DFT results

HSE06 run on IrRhHf2As2 [Pm, monoclinic], substitutional Te on the As site, site 1b at 0.12 0.5 0.88 finished: (1+/0) CTL above the VBM = 0.56 eV, (1+/0) CTL below the CBM = 0.00 eV
HSE06 run on Cd2Mg2TeSe3 [C2, monoclinic], H at an interstitial site finished: (1+/1-) CTL above the VBM = 1.62 eV, (1+/1-) CTL below the CBM = 0.77 eV
HSE06 run on Re3TlSe4Cl2 [P-1, triclinic], vacant Se site, site 2i at 0.46 0.86 0.9 finished: (1+/0) CTL above the VBM = 0.49 eV, (1+/0) CTL below the CBM = 1.69 eV
DD-RSH-CAM run on VTaO5 [P2_1/c, monoclinic], substitutional Si on the vanadium site, site 4e at 0.15 0.74 0.56 (remark: further charges may be stable) finished: (0/1-) CTL above the VBM = 1.96 eV, (0/1-) CTL below the CBM = 3.17 eV
r2SCAN with HSE06 band edges run on Ga7ScN8 [Cm, monoclinic], native N interstitial finished: (2+/1+) CTL above the VBM = 1.05 eV, (2+/1+) CTL below the CBM = 2.33 eV, (0/1-) CTL above the VBM = 2.64 eV, (0/1-) CTL below the CBM = 0.74 eV
r2SCAN with HSE06 band edges run on GaSr2SbO6 [I4/m, tetragonal], substitutional Mg on the Ga site (remark: further charges may be stable) finished: (0/1-) CTL above the VBM = 0.69 eV, (0/1-) CTL below the CBM = 2.54 eV
HSE06 run on BiSr4I5 [C2/m, monoclinic], native Sr interstitial (remark: further charges may be stable) finished: (2+/1+) CTL above the VBM = 1.38 eV, (2+/1+) CTL below the CBM = 0.60 eV
HSE06 run on BiAl2Sb [I-42d, tetragonal], substitutional C on the Sb site finished: (0/1-) CTL above the VBM = 0.03 eV, (0/1-) CTL below the CBM = 1.24 eV
r2SCAN+rVV10 with HSE06 band edges run on Sn2Ca5As6 [Pbam, orthorhombic], substitutional Li on the Ca site, site 4g at 0.12 0.24 0 finished: (0/1-) CTL above the VBM = 0.01 eV, (0/1-) CTL below the CBM = 0.79 eV
HSE06 run on glassy LaAlO3, Al antisite on the La site, mean over sites (remark: this method failed its lab check; a learned potential made the glass; the carrier often lies away from the defect) finished: (1+/0) CTL above the VBM = 0.93 eV, (1+/0) CTL below the CBM = 4.34 eV, (0/1-) CTL above the VBM = 4.89 eV, (0/1-) CTL below the CBM = 0.38 eV
HSE06 run on wurtzite gallium nitride, complex formed by a vacant N site and substitutional Be on the Ga site finished: (2+/0) CTL above the VBM = 1.00 eV, (2+/0) CTL below the CBM = 2.20 eV
r2SCAN with HSE06 band edges run on Ag2Mo2O7 [P-1], interstitial O finished: (2+/1+) CTL above the VBM = 0.54 eV, (2+/1+) CTL below the CBM = 2.54 eV, (1+/0) CTL above the VBM = 0.90 eV, (1+/0) CTL below the CBM = 2.19 eV, (0/2-) CTL above the VBM = 1.44 eV, (0/2-) CTL below the CBM = 1.65 eV